With G0W0 from HSE06, we obtain for γ-LiFeO2 (I41/amd) a minimum direct quasiparticle gap within a single spin channel (G_0W_0, HSE06 starting point) of 4.35 eV, an energy separation between spin-up and spin-down conduction band minima from one-shot GW on HSE06 of 0.00 eV, a G₀W₀(HSE06) fundamental gap of 4.23 eV and an exchange splitting of the valence band maximum from G0W0 on top of HSE06 of 0.00 eV.

Calculations on beta-MnO2 (P42/mnm, No. 136) with G0W0 from HSE06 yield a minimum direct quasiparticle gap within a single spin channel (G_0W_0, HSE06 starting point) of 1.80 eV, an energy separation between spin-up and spin-down conduction band minima from one-shot GW on HSE06 of 0.00 eV and an exchange splitting of the valence band maximum from G0W0 on top of HSE06 of 0.00 eV.

Calculations on fluorite-type CoF2 with G0W0 from HSE06 yield a minimum direct quasiparticle gap within a single spin channel (G_0W_0, HSE06 starting point) of 7.45 eV, an energy separation between spin-up and spin-down conduction band minima from one-shot GW on HSE06 of 0.00 eV, a G₀W₀(HSE06) fundamental gap of 7.36 eV and an exchange splitting of the valence band maximum from G0W0 on top of HSE06 of 0.00 eV.

With G0W0 from HSE06, we obtain for epsilon-FeO(OH) (Pmn21, No. 31) a minimum direct quasiparticle gap within a single spin channel (G_0W_0, HSE06 starting point) of 4.08 eV, an energy separation between spin-up and spin-down conduction band minima from one-shot GW on HSE06 of 0.00 eV, a G₀W₀(HSE06) fundamental gap of 4.05 eV and an exchange splitting of the valence band maximum from G0W0 on top of HSE06 of 0.00 eV.